First-principles data

When VFePd2 (P4/mmm) is calculated with r2SCAN, the incompressibility is 172 GPa.
When PtTeSe/PtSe2 bilayer is calculated with HSE06 with r2SCAN's spin-orbit shift, the computed bandgap of PtSe2 is 1.74 eV and the computed bandgap of PtTeSe is 1.13 eV.
We ran TM on HfZrC2 (#59) and found that its density of states N(E) averaged over approximately EF ± 0.2 eV is 0.143 states/eV per atom.
When C9H6N2O2S (#2) is calculated with r2SCAN+rVV10, the ΔE(VB1–VB2) is 0.01 eV.
We ran r2SCAN+rVV10 on KZn2TlSb2 (#164) and found that its computed band gap Eg is 0.7 eV.
When Pm-3m TiRu(111) on P63mc CdS(0001)B, fit 4 is calculated with r2SCAN+rVV10 (remark: this method failed a lab check: work of separation), the separation work is 3.03 J m-2.
We ran r2SCAN on Sc4CuGa3 (#25) and found that its magnetic moment per atom is 0.1 μB/atom.
We ran r2SCAN on Zr3FeN (#63) and found that its volume per atom is 16 A^3/atom.
When C26H24N6O4 (#2) is calculated with r2SCAN+rVV10, the electron effective mass m* is 13.00 mₑ.
When CaScAl (P63/mmc) is calculated with r2SCAN, the quadrupole asymmetry parameter for aluminum is 0.00, the magnitude of the Al quadrupole coupling constant is 5.41 MHz and the position of the highest-frequency peak in the aluminum NQR spectrum is 1.62 MHz.
When Pr2Co12P7 (P-6) is calculated with r2SCAN (remark: 4f moments left out), the slope of ln(magnetic moment) vs. ln(volume) is 1.08 and the inverse volume compressibility is 186 GPa.
We ran r2SCAN with HSE06 band edges on V_Si in diopside (CaMgSi2O6) and found that its (1+/2+) thermodynamic transition level above the valence band edge is 0.76 eV, its (1+/2+) thermodynamic transition level below the conduction band edge is 6.25 eV, its (0/1+) thermodynamic transition level above the valence band edge is 1.88 eV, its donor ionization energy (0/1+) is 5.13 eV, its acceptor ionization energy (1−/0) is 2.44 eV and its (1−/0) thermodynamic transition level below the conduction band edge is 4.57 eV.
We ran BEEF-vdW on HfAu3 (#59) and found that its formation energy from the elements is -0.4 eV per atom.
We ran r2SCAN on CsLi(NH2)2 (#180) and found that its E_hull is 0.0 meV atom⁻¹, its cohesive energy per atom is 3.15 eV per atom and its density is 2.98 g/cm³.
When HfSn2F8 (#12) is calculated with r2SCAN+rVV10, the density is 5.15 g/cm³, the decomposition energy ΔEd (compound minus competing phases) is 45 meV atom⁻¹ and the cohesive energy per atom is 5.05 eV per atom.
When YPtCu4 (#216) is calculated with r2SCAN, the DOS at the Fermi level is 0.67 per eV per atom.
We ran r2SCAN on Ni5AlSe8 (F-43m) and found that its Al 3p PDOS at EF (states/eV/Al atom) is 0.031, its Ni 3d PDOS at EF (states/eV/Ni atom) is 0.41 and its Se 4p PDOS at EF (states/eV/Se atom) is 0.32.
When Y6Ge2TeS3 (#12) is calculated with r2SCAN, the interband contribution to ε2 at 0.5 eV is 3.9, the interband contribution to ε2 at 0.75 eV is 11, the interband contribution to ε2 at 1 eV is 7.9, the interband contribution to ε2 at 1.25 eV is 8.5, the interband contribution to ε2 at 1.5 eV is 8.6 and the interband contribution to ε2 at 2 eV is 8.5.
When HfO2(011) [Pbca] on an orthorhombic CaNb2O4(010) substrate is calculated with r2SCAN+rVV10 with HSE06 band edges, the hole barrier from HfO2 into CaNb2O4 is -4.29 eV and the electron barrier from CaNb2O4 into HfO2 is -0.38 eV.
We ran r2SCAN+rVV10 on I41/amd ZrSiO4(100) on Pm-3m Na3OCl(110) and found that its separation work is 0.552 J m-2, its shortest film–substrate distance is 2.13 angstrom and its interface dipole potential is 1.09 eV.
We ran r2SCAN on SrIrSi (#64) and found that its formation energy from the elements is -0.9 eV per atom.
When SrCaCu10 (#47) is calculated with r2SCAN, the magnitude of the Ca quadrupole coupling constant is 2.66 MHz and the position of the highest-frequency peak in the calcium NQR spectrum is 0.570 MHz.
We ran r2SCAN+rVV10 with HSE06 band edges on tetragonal AlInP2(112) [zincblende (110)] on a trigonal SnSe2(0001) substrate and found that its hole barrier from AlInP2 into SnSe2 is 0.06 eV and its electron barrier from SnSe2 into AlInP2 is 0.98 eV.
We ran PET-OMat-S (machine-learned potential) on Nb6GeSb (Pm-3) (1 + 1 superlattice) and found that its Debye temperature ΘD from the average sound velocity is 318.7 K.